DFT results

| Compound | Symmetry | Functional | Constant-volume specific heat capacity at 298 K [J/(g K)] |
|---|---|---|---|
| Dy3TaO7 | C2221 | DFT-r2SCAN | 0.278 |
| orthorhombic MnVF4 | Cmmm | r²SCAN+U | 0.706 |
| monoclinic Tl2CrO4 | C2/m | DFT-r2SCAN | 0.265 |
| trigonal SrAg2Se2 | P-3m1 | r²SCAN+rVV10 | 0.264 |
| DyTaO4 | C2/c | DFT-r2SCAN | 0.278 |
| orthorhombic MgGaON | Pca2_1 | DFT-r2SCAN | 0.577 |
| trigonal Ag2Sc2HfS6 | P-31m | DFT-r2SCAN | 0.373 |
| IrF4 | Fdd2 | DFT-r2SCAN | 0.372 |
| trigonal Rb6OTe2 | P-3m1 | r²SCAN+rVV10 | 0.280 |
| rocksalt RbCl | Fm-3m | r²SCAN+rVV10 | 0.404 |
| Ba3CaSe4 | Cmmm | r²SCAN+rVV10 | 0.253 |
| cubic Na6O(SO4)2 | Fm-3m | DFT-r2SCAN | 0.897 |
| CdI2-type CoO2 | - | r²SCAN+U+rVV10 | 0.549 |
| orthorhombic Y3O2(SeO3)2Cl | Pnma | DFT-r2SCAN | 0.467 |
| triclinic Ba(AsF6)2 | P1 | r²SCAN+rVV10 | 0.565 |
| rhombohedral Ag3SbTe3 | R-3 | r²SCAN+rVV10 | 0.207 |